Computed values

monoclinic Ni₃Ta / OFR2 / spin magnetic moment of Ni: 0.00 μB
perovskite NiKF₃ (space group Pm-3m) / HSEsol / spin magnetic moment of Ni: 1.73 μB [lab value: ordered moment 2.2 μB (perovskite, for Ni)]
infinite-layer NiLaO₂ / revPBE / spin magnetic moment of Ni: 0.72 μB